Calculated properties

| Crystal | Space group | Theory | E_f [eV per atom] |
|---|---|---|---|
| monoclinic Ga7Zn2Mg2 | C2/m, no. 12 | r²SCAN | 0.01 |